Computed values

According to r2SCAN+rVV10, orthorhombic C$_7$H$_6$NNaO$_3$S$_2$ [P2$_1$2$_1$2$_1$] has an effective electron mass in the b direction of 2.9 m_e and an electron effective mass along a of 10 m_e.
According to r2SCAN+U, monoclinic Ni$_2$V$_2$O$_7$ [C2/m] has an electron effective mass m$_e$* at 28° from c of 1.8 m_e, a m$_e$* at 28° from the (100) plane normal of 4.9 m_e and an effective electron mass in the b direction of 8.3 m_e.
According to r²SCAN, monoclinic GaTaO$_4$ [C2/m] has an electron effective mass m$_e$* at 13° from a of 1.2 m_e, an effective electron mass in the b direction of 1.3 m_e and an electron effective mass m$_e$* at 13° from the (001) normal of 6.3 m_e.
According to r²SCAN, rhombohedral Rb$_2$Sr(TeO$_3$)$_2$ [R-3m] has an electron effective mass in the ab plane of 1.3 m_e and an electron effective mass along the c axis of 12 m_e.
According to r2SCAN+rVV10, MnHfSe3 [Ama2] has an electron effective mass along a of 0.30 m_e, an effective electron mass in the b direction of 2.9 m_e and an electron effective mass along the c axis of 4.7 m_e.
At the r2SCAN+rVV10 level, trigonal LaCuSe$_2$ [P3m1] shows an electron effective mass in the ab plane of 0.77 m_e and an electron effective mass along the c axis of 4.6 m_e.
According to r2SCAN+rVV10, NaBa2CeS4 [P2/m] has a conduction-band effective mass along the [101] axis of 0.39 m_e, an effective electron mass in the b direction of 0.43 m_e and a conduction-band effective mass along the [10−1] axis of 2.8 m_e.
According to r2SCAN+U, rhombohedral CeCr(BO$_3$)$_2$ [R-3] has an electron effective mass in the ab plane of 3.3 m_e and an electron effective mass along the c axis of 4.6 m_e.